DFT results

compound, space group, functional, result
Ga₄SnS₇, Pmn2₁, r2SCAN, magnetic moment per formula unit 0.00 μB
Na2LiMnAs2, Ibam, r2SCAN, magnetic moment 4.00 μB per formula unit